Simulation summary

| compound | space group | method | result |
|---|---|---|---|
| monoclinic Rb2CuAmCl6 | C2/m, no. 12 | r2SCAN+rVV10 | states at the Fermi level per eV per atom of its element (Cu 3d) 0.52; states at the Fermi level per eV per atom of its element (Am 6d) 0.013; states at the Fermi level per eV per atom of its element (Am 5f) 2.35; states at the Fermi level per eV per atom of its element (Cl 3p) 0.073 |
| orthorhombic Zr2As2TeS | Imm2, no. 44 | r²SCAN | states at the Fermi level per eV per atom of its element (Zr 4d) 0.11; states at the Fermi level per eV per atom of its element (As 4s) 0.001; states at the Fermi level per eV per atom of its element (As 4p) 0.063; states at the Fermi level per eV per atom of its element (Te 5s) 0.001; states at the Fermi level per eV per atom of its element (Te 5p) 0.058; states at the Fermi level per eV per atom of its element (S 3p) 0.037 |
| MgPd5S | P4/mmm | r²SCAN | states at the Fermi level per eV per atom of its element (Pd 4d) 0.30; states at the Fermi level per eV per atom of its element (S 3p) 0.47 |
| tetragonal TiV4 | P42/mnm, no. 136 | r²SCAN | states at the Fermi level per eV per atom of its element (Ti 3d) 0.98; states at the Fermi level per eV per atom of its element (V 3d) 0.89 |